First-principles data

Task: estimate the rVV10 result for CaMnBrCl5 [P1, #1].
Answer: conventional cell volume (8 atoms) 210.8 Å³

Task: estimate the r²SCAN+rVV10 result for the silver bismuth mercury sulfide AgBiHg4S3 [P-43m, #215].
Answer: unit cell volume 248.0 Å³ and number of atoms in the cell 9

Q: What does EAM (force field) give for intermetallic Ti3WAl4 [C2/m, #12]?
A: The volume of the unit cell (16 atoms) is 278.0 Å³.

Task: estimate the PET-OMat-S (machine-learned potential) result for kesterite-type CZTSe.
Answer: conventional cell volume 382.2 Å³ and number of formula units Z 2

Task: estimate the r2SCAN result for A15 trivanadium silicide.
Answer: unit cell volume 102.3 Å³ and number of atoms in the cell 8

Task: estimate the r2SCAN result for the cesium neptunium tantalum oxide Cs2NpTa3O12 [R-3m, #166].
Answer: cell volume (hexagonal axes, Z = 3) 894.2 Å³

Q: What does r²SCAN+U give for RbFe3(CO3)4 [C2, #5]?
A: The cell volume (Z = 2) is 444.0 Å³.

Task: estimate the PBEsol result for α-cadmium indium selenide.
Answer: volume of the unit cell 198.0 Å³ and number of atoms in the cell 7

Task: estimate the PBE result for the barium calcium fluoride BaCaF4 [P4/mmm, #123].
Answer: volume of the unit cell 102.1 Å³ and number of formula units Z 1

Task: estimate the PBE result for the lanthanum titanium aluminum oxide LaTiAl2O6 [R32, #155].
Answer: cell volume V (hexagonal axes) 313.4 Å³, number of atoms in the cell 30 and volume per atom 10.45 Å³

Task: estimate the HSE06 result for SrGa2GeO6 [C2/m].
Answer: conventional cell volume (20 atoms) 259.2 Å³ and volume per atom 12.96 Å³

Task: estimate the r2SCAN result for the yttrium cobalt arsenide YCo6As4 [P-6m2, #187].
Answer: cell volume V 146.7 Å³, number of formula units Z 1 and volume per atom 13.34 Å³